Calculated properties

hexagonal titanium tantalum boride Ti₂TaB₆ (space group No. 191) by DFT (PBEsol) -> elastic constant C33 479.6 GPa, elastic constant C44 272.0 GPa, Poisson's ratio (Hill average) 0.155, longitudinal speed of sound in a polycrystal 9.234 km/s, transverse speed of sound in a polycrystal 5.901 km/s, elastic Debye temperature 942.5 K
pyrite-type NiS2 (space group Pa-3) by HSEsol -> elastic constant C33 206 GPa, elastic constant C44 71.3 GPa, elastic constant C66 71.3 GPa
RTP (RbTiO(PO₄)) by DFT (PBEsol) -> elastic constant C33 165 GPa, elastic constant C44 54.8 GPa, elastic constant C66 44.5 GPa
orthorhombic rubidium copper chloride Rb₂CuCl₄ (space group No. 64) by BEEF-vdW -> elastic constant C33 22.1 GPa, elastic constant C44 9.9 GPa, elastic constant C66 4.7 GPa